First-principles data

SnPdSe4 [C2/m]
functional: r2SCAN with spin–orbit coupling
remark: The undoped crystal's own electrons and holes change the coefficient by 10 μV/K or more up to 10¹⁹ per cm³ at 300 K, up to 10¹⁹ at 600 K and up to 10²⁰ at 900 K, and the second set's often at heavier doping and lower temperature too. Those values, of which some even have their sign reversed, hang on the gap, and on giving electrons and holes the same relaxation time. r2SCAN usually makes a gap too narrow. HSE06 gives these bands a gap of 0.32 eV
undoped electrical conductivity normalised by relaxation time τ (third principal axis, 300 K): 0.16 ×10¹⁸ per Ω m s
undoped electrical conductivity normalised by relaxation time τ (third principal axis, 600 K): 1.1 ×10¹⁸ per Ω m s
undoped electrical conductivity normalised by relaxation time τ (third principal axis, 900 K): 2.9 ×10¹⁸ per Ω m s